Simulation summary

Task: estimate the r2SCAN+rVV10 result for Sb-121 Moessbauer spectrometry of tetragonal La₇BiSb₂N₂ (space group I4/mmm).
Answer: isomer shift against InSb (Sb) 1.41 mm/s, quadrupole coupling (Sb) 2.81 mm/s, field gradient Vzz (Sb) -6.41 ×10²¹ V/m² and field gradient's asymmetry (Sb) 0.00

Q: What does DFT-r2SCAN give for AgZr3 (space group I4/mmm)?
A: The density is 7.441 g/cm³, the mean distance to the nearest neighbour is 3.044 Å, the lattice constant a is 4.305 Å, the lattice constant c is 9.190 Å and the mean distance from the Ag site to its 12 nearest neighbours is 3.113 Å.